| crystal | symmetry | case | functional | result |
|---|---|---|---|---|
| 4H SiC(10-10) with a Pmmn CuTe(001) overlayer | - | - | r²SCAN+rVV10 | minimum interfacial distance 2.24 Å; interface dipole barrier -0.19 eV |
| NaGeCl$_3$ | P2$_1$/c | - | r²SCAN+rVV10 | Ge NQCC (absolute value) 39.2 MHz; max. NQR freq. (Ge) 6.49 MHz |
| ScAlSn | Cmcm | - | r2SCAN meta-GGA | density of states at the Fermi energy 0.38 per eV per atom |
| Al$_2$CS | I-42d | sulfur self-interstitial (S$_\text{i}$), in the growth that favours it most | r²SCAN with HSE06 band edges | formation energy at the VBM for charge state +1 4.17 eV; formation energy at the VBM for charge state 0 5.68 eV; formation energy at the VBM for charge state -1 9.04 eV |